Calculated properties

Formula, Symmetry, Functional, Remark, Result
CdMnTe2, P312, SevenNet-l3i5 (machine-learned potential), not the ground state, volume of the conventional unit cell 320.7 Å³; number of atoms in the cell 12
TaGe, P63/mmc, LDA, -, conventional cell volume 83.83 Å³; number of formula units Z 2; volume per atom 20.96 Å³
TlBiS2, P63/mmc, PBEsol, -, conventional cell volume (Z = 2) 209.0 Å³
orthorhombic perovskite NaOsO3, -, r²SCAN, -, unit cell volume (20 atoms) 216.0 Å³
Sr2WO5, P212121, r2SCAN+U, -, unit cell volume (32 atoms) 441.9 Å³
NaOCN, Pmn21, r²SCAN, -, conventional cell volume (8 atoms) 107.8 Å³
In4AlAs2Bi3, Imm2, PET-OMAD-S (machine-learned potential), -, conventional cell volume 650.4 Å³; number of formula units Z 2; volume per atom 32.52 Å³
HfSi5N8, I-4, PET-OMat-S+D3(BJ) (machine-learned potential), -, cell volume (28 atoms) 293.5 Å³
Ba3SrTi2Re2O12, Pn-3m, r²SCAN, -, volume of the unit cell (40 atoms) 511.2 Å³
Ca2N, R-3m, r2SCAN+D3(BJ), -, cell volume (hexagonal axes) 212.0 Å³; number of atoms in the cell 9
RaHfS3, I4/mcm, r²SCAN, -, unit cell volume 505.6 Å³; number of atoms in the cell 20; volume per atom 25.28 Å³
La2Te2S, Cmc21, r2SCANh, -, volume of the conventional unit cell (20 atoms) 673.2 Å³; volume per atom 33.66 Å³
Ag2SbGaTe4, C2, PBEsol, -, volume of the conventional unit cell 525.8 Å³; number of formula units Z 2; volume per atom 32.86 Å³
Sr2PdGa, R3m, rev-vdW-DF2, -, unit cell volume (hexagonal axes) 397.7 Å³; number of formula units Z 3
Ba24Ge7O36(CO4), I-4m2, r²SCAN, -, unit cell volume (Z = 2) 2461 Å³
Cs2CuIrCl6, Fm-3m, PBEsol, -, volume of the conventional unit cell (40 atoms) 936.9 Å³
MgNi4Al3, R-3m, r²SCAN, -, "volume of the conventional unit cell (hexagonal axes, 24 atoms) 291.4 Å³; volume per atom 12.14 Å³"
SrLiBiTe3, P21/m, PBEsol, -, cell volume V (12 atoms) 381.9 Å³
Mg4Hf4Sb3As, Amm2, PET-OMat-S (machine-learned potential), -, cell volume V 541.4 Å³; number of atoms in the cell 24
Cs4Au2PSb, Amm2, PBEsol, -, volume of the conventional unit cell 593.6 Å³; number of atoms in the cell 16
SrBiFeSnO6, R3, PBEsol, not the ground state, unit cell volume (hexagonal axes) 385.3 Å³; number of atoms in the cell 30
Ta2MnC, P63/mmc, r²SCAN, -, unit cell volume (8 atoms) 116.2 Å³
B2SbAs, P-4m2, PBEsol, -, volume of the unit cell 62.89 Å³; number of atoms in the cell 4
Mg14AlGa, P-6m2, PBE, -, volume of the conventional unit cell 349.8 Å³; number of atoms in the cell 16
ZnSc2CSn, P4/mmm, PBEsol, -, volume of the unit cell (5 atoms) 83.75 Å³
Ag3CuAl4Te8, P-4, r²SCAN, -, unit cell volume 477.2 Å³; number of formula units Z 1
Ca4Pd, Pm-3m, PET-OMat-S (machine-learned potential), -, unit cell volume 184.4 Å³; number of atoms in the cell 5
NbCuBr2F, P2/m, r²SCAN, -, unit cell volume (Z = 1) 102.8 Å³; volume per atom 20.56 Å³
IrSi, P4/nmm, r²SCAN, -, volume of the conventional unit cell 55.59 Å³; number of formula units Z 2
Sr2NbZrO6, I4/m, PBEsol, -, unit cell volume (Z = 2) 266.6 Å³; volume per atom 13.33 Å³
Cd2GeSiP4, I-4, r²SCAN, -, unit cell volume (16 atoms) 349.5 Å³
AcCuS2, Cmc21, r²SCAN, -, conventional cell volume 354.9 Å³; number of atoms in the cell 16; volume per atom 22.18 Å³